First-principles data

Compound, Symmetry, Method, Net magnetic moment per formula unit [μB]
VYO4, "I41/amd, #141", PBE+U, 0.00
Li7O2Cl3, "I4/mmm, #139", r²SCAN+rVV10, 0.00